Within r²SCAN, YFe3Si2 (space group P63/mmc) is found to have an E_hull of 0.0 meV atom⁻¹, a cohesive energy of 5.07 eV/atom, a Fermi-level density of states of 0.45 per eV per atom, an unrenormalized Sommerfeld coefficient γ0 of 6.36 mJ/(mol K²) and a density of 5.78 g/cm³.
Within r²SCAN, SrAg2Ga6 (space group Immm) is found to have an E_hull of 100 meV atom⁻¹, a cohesive energy of 2.90 eV/atom, a Fermi-level density of states of 0.32 per eV per atom, an unrenormalized Sommerfeld coefficient γ0 of 6.84 mJ/(mol K²) and a density of 6.45 g/cm³.
Within r²SCAN, Y2Ni4Ga3 (space group Cmce) is found to have an E_hull of 50 meV atom⁻¹, a cohesive energy of 4.48 eV/atom, a Fermi-level density of states of 0.55 per eV per atom, an unrenormalized Sommerfeld coefficient γ0 of 11.52 mJ/(mol K²) and a density of 7.41 g/cm³.
manganese nitride (Mn3N) (space group P6_322, #182) was studied in r²SCAN, where its E_hull equals 45 meV atom⁻¹, its cohesive energy equals 3.95 eV/atom, its Fermi-level density of states equals 0.46 per eV per atom, its unrenormalized Sommerfeld coefficient γ0 equals 4.36 mJ/(mol K²) and its density equals 6.29 g/cm³.
intermetallic TiIrPdCu (space group F-43m, #216) was studied in r²SCAN, where its E_hull equals 71 meV atom⁻¹, its cohesive energy equals 5.48 eV/atom, its Fermi-level density of states equals 0.26 per eV per atom, its unrenormalized Sommerfeld coefficient γ0 equals 2.48 mJ/(mol K²), its density equals 12.2 g/cm³ and its formation energy with SOC equals -0.520 eV/atom.
Within r²SCAN, intermetallic Zr6TiRh5 (space group Immm, #71) is found to have an E_hull of 77 meV atom⁻¹, a cohesive energy of 6.18 eV/atom, a Fermi-level density of states of 0.81 per eV per atom, an unrenormalized Sommerfeld coefficient γ0 of 22.8 mJ/(mol K²) and a density of 8.54 g/cm³.
Within r2SCAN+rVV10, cesium copper tin bromide (Cs3Cu2SnBr9) (space group P-3m1, #164) is found to have an E_hull of 30 meV atom⁻¹, a cohesive energy of 3.05 eV/atom, a Fermi-level density of states of 0.27 per eV per atom, an unrenormalized Sommerfeld coefficient γ0 of 9.4 mJ/(mol K²), a density of 5.02 g/cm³ and a formation energy with SOC of -1.215 eV/atom.
Within r²SCAN, titanium niobium antimonide (Ti2NbSb2) (space group Cmc2_1, #36) is found to have an E_hull of 91 meV atom⁻¹, a cohesive energy of 4.60 eV/atom, a Fermi-level density of states of 0.79 per eV per atom, an unrenormalized Sommerfeld coefficient γ0 of 9.35 mJ/(mol K²), a density of 7.06 g/cm³ and a formation energy with SOC of -0.423 eV/atom.
Within r²SCAN, intermetallic CaHfAu4 (space group P4/mmm, #123) is found to have an E_hull of 50 meV atom⁻¹, a cohesive energy of 4.32 eV/atom, a Fermi-level density of states of 0.35 per eV per atom, an unrenormalized Sommerfeld coefficient γ0 of 4.92 mJ/(mol K²), a density of 14.26 g/cm³ and a formation energy with SOC of -0.641 eV/atom.
Within r²SCAN, intermetallic HoNiSn2 (space group Pnma, #62) (remark: 4f levels left out) is found to have an E_hull of 0.0 meV atom⁻¹, a Fermi-level density of states of 0.32 per eV per atom, an unrenormalized Sommerfeld coefficient γ0 of 3.00 mJ/(mol K²), a density of 8.98 g/cm³ and a formation energy with SOC of -0.588 eV/atom.
Within r²SCAN, intermetallic Tm2Cu2In (space group P4/mbm, #127) is found to have an E_hull of 0.0 meV atom⁻¹, a Fermi-level density of states of 0.74 per eV per atom, an unrenormalized Sommerfeld coefficient γ0 of 8.65 mJ/(mol K²) and a density of 9.62 g/cm³.
Within r²SCAN, Ti4CuGaN2 (space group P-6m2) is found to have an E_hull of 73 meV atom⁻¹, a cohesive energy of 5.54 eV/atom, a Fermi-level density of states of 0.55 per eV per atom, an unrenormalized Sommerfeld coefficient γ0 of 10.32 mJ/(mol K²) and a density of 5.79 g/cm³.
Within r2SCAN+rVV10, intermetallic LaMg2Bi2 (space group Cmcm, #63) is found to have an E_hull of 78 meV atom⁻¹, a cohesive energy of 3.20 eV/atom, a Fermi-level density of states of 0.29 per eV per atom, an unrenormalized Sommerfeld coefficient γ0 of 3.40 mJ/(mol K²), a density of 7.11 g/cm³ and a formation energy with SOC of -0.595 eV/atom.
Within r²SCAN, intermetallic Ca2LaAl9 (space group R-3m, #166) is found to have an E_hull of 0.0 meV atom⁻¹, a cohesive energy of 3.71 eV/atom, a Fermi-level density of states of 0.48 per eV per atom, an unrenormalized Sommerfeld coefficient γ0 of 13.6 mJ/(mol K²) and a density of 3.12 g/cm³.
Within r²SCAN, intermetallic Pd6Bi (space group R-3m, #166) is found to have an E_hull of 41 meV atom⁻¹, a cohesive energy of 3.97 eV/atom, a Fermi-level density of states of 0.50 per eV per atom, an unrenormalized Sommerfeld coefficient γ0 of 8.26 mJ/(mol K²), a density of 12.38 g/cm³ and a formation energy with SOC of -0.097 eV/atom.
Within r²SCAN, nickel iridium silicide (Ni2IrSi) (space group Fmmm, #69) is found to have an E_hull of 19 meV atom⁻¹, a cohesive energy of 5.70 eV/atom, a Fermi-level density of states of 0.57 per eV per atom, an unrenormalized Sommerfeld coefficient γ0 of 5.36 mJ/(mol K²), a density of 12.02 g/cm³ and a formation energy with SOC of -0.417 eV/atom.